Calculated properties

r2SCAN run on ZrBaO3 (Imma) finished: mean on site force constant (Ba) = 91 N/m, mean on site force constant (Zr) = 343 N/m, mean on site force constant (O) = 154 N/m
r2SCAN run on Pd2GdSi2 (I4/mmm) finished: mean on site force constant (Gd) = 98 N/m, mean on site force constant (Pd) = 116 N/m, mean on site force constant (Si) = 152 N/m
r2SCAN run on AgCrTeF2 (P4/mmm) finished: mean on site force constant (Ag) = 76 N/m, mean on site force constant (Cr) = 222 N/m, mean on site force constant (Te) = 91 N/m, mean on site force constant (F) = 100 N/m
r2SCAN run on BiGa2AlB4O12 (C2) finished: mean on site force constant (Bi) = 190 N/m, mean on site force constant (Ga) = 285 N/m, mean on site force constant (Al) = 278 N/m, mean on site force constant (B) = 619 N/m, mean on site force constant (O) = 353 N/m
r2SCAN run on orthorhombic MgGeN2 finished: mean on site force constant (Mg) = 181 N/m, mean on site force constant (Ge) = 448 N/m, mean on site force constant (N) = 305 N/m
r²SCAN+rVV10 run on In2TeSe (P-6m2) finished: mean on site force constant (In) = 116 N/m, mean on site force constant (Te) = 108 N/m, mean on site force constant (Se) = 97 N/m
r²SCAN+rVV10 run on AgYBaTe2Se (Cmcm) finished: mean on site force constant (Ag) = 57 N/m, mean on site force constant (Ba) = 56 N/m, mean on site force constant (Y) = 89 N/m, mean on site force constant (Te) = 84 N/m, mean on site force constant (Se) = 92 N/m
r²SCAN+rVV10 run on YTeO6N (Cmce) finished: mean on site force constant (Y) = 223 N/m, mean on site force constant (N) = 934 N/m, mean on site force constant (Te) = 466 N/m, mean on site force constant (O) = 303 N/m
r2SCAN run on VBeLa3S7 (P6_3) finished: mean on site force constant (La) = 110 N/m, mean on site force constant (Be) = 116 N/m, mean on site force constant (V) = 145 N/m, mean on site force constant (S) = 107 N/m
r2SCAN run on Ba4B2ON4 (Cmce) finished: mean on site force constant (Ba) = 89 N/m, mean on site force constant (B) = 583 N/m, mean on site force constant (O) = 81 N/m, mean on site force constant (N) = 311 N/m
r²SCAN+U run on NiPtB2O6 (R-3) finished: mean on site force constant (Ni) = 191 N/m, mean on site force constant (Pt) = 715 N/m, mean on site force constant (B) = 614 N/m, mean on site force constant (O) = 379 N/m
r²SCAN+U run on Fe5O8 (C2/m) finished: mean on site force constant (Fe) = 273 N/m, mean on site force constant (O) = 199 N/m